Simulation summary

According to PBEsol+DMFT at 600 K, orthorhombic Sr2Cu2O5 [Pbam] (double counting: following, bands: pbesol, kelvin: 600) has a percentage of magnetic-ion-derived states at the poorer edge of the DMFT gap Eg, reported as 0 if Eg is zero or set by a wide band of 0.00 %.
At the PBEsol+DMFT at 600 K with a fixed double counting level, cubic CuRh2Se4 [Fd-3m] shows a percentage of magnetic-ion-derived states at the poorer edge of the DMFT gap Eg, reported as 0 if Eg is zero or set by a wide band of 0.00 %.
At the PBEsol+DMFT at 600 K with a fixed double counting level, orthorhombic trimanganese carbide [Pnma] shows a percentage of magnetic-ion-derived states at the poorer edge of the DMFT gap Eg, reported as 0 if Eg is zero or set by a wide band of 0.00 %.
At the PBEsol+DMFT at 600 K with a fixed double counting level, tetragonal MnCoAl2 [I4/mmm] (double counting: fixed, bands: pbesol, kelvin: 600) shows a percentage of magnetic-ion-derived states at the poorer edge of the DMFT gap Eg, reported as 0 if Eg is zero or set by a wide band of 0.00 %.
According to r2SCAN+DMFT at 600 K with a fixed double counting, orthorhombic LaFe5P3 [Cmcm] (double counting: fixed, bands: r2scan, kelvin: 600) has a percentage of magnetic-ion-derived states at the poorer edge of the DMFT gap Eg, reported as 0 if Eg is zero or set by a wide band of 0.00 %.
According to PBEsol+DMFT at 600 K, BaSrRuNbO6 [F-43m] has a percentage of magnetic-ion-derived states at the poorer edge of the DMFT gap Eg, reported as 0 if Eg is zero or set by a wide band of 0.00 %.
According to r2SCAN+DMFT at 600 K with a fixed double counting, Cr2CN [P63/mmc] (double counting: fixed, bands: r2scan, kelvin: 600) has a percentage of magnetic-ion-derived states at the poorer edge of the DMFT gap Eg, reported as 0 if Eg is zero or set by a wide band of 0.00 %.
According to r2SCAN+DMFT at 600 K with a fixed double counting, tetragonal Ca2Pd5Au2Bi [P4/mbm] has a percentage of magnetic-ion-derived states at the poorer edge of the DMFT gap Eg, reported as 0 if Eg is zero or set by a wide band of 0.00 %.
At the r2SCAN+DMFT at 600 K with a fixed double counting level, rhombohedral Ti5Mn2Pd3 [R-3m] (double counting: fixed, bands: r2scan, kelvin: 600) shows a percentage of magnetic-ion-derived states at the poorer edge of the DMFT gap Eg, reported as 0 if Eg is zero or set by a wide band of 0.00 %.
At the r2SCAN+DMFT at 600 K with a fixed double counting level, cubic V4MnFe3 [Im-3m] (double counting: fixed, bands: r2scan, kelvin: 600) shows a percentage of magnetic-ion-derived states at the poorer edge of the DMFT gap Eg, reported as 0 if Eg is zero or set by a wide band of 0.00 %.
According to PBEsol+DMFT at 600 K with a fixed double counting, Nb2Fe [P4/mmm] (double counting: fixed, bands: pbesol, kelvin: 600) has a percentage of magnetic-ion-derived states at the poorer edge of the DMFT gap Eg, reported as 0 if Eg is zero or set by a wide band of 0.00 %.
According to PBEsol+DMFT at 600 K with a fixed double counting, orthorhombic Lu4Co4Tl3Ga [Pmm2] (double counting: fixed, kelvin: 600) has a percentage of magnetic-ion-derived states at the poorer edge of the DMFT gap Eg, reported as 0 if Eg is zero or set by a wide band of 0.00 %.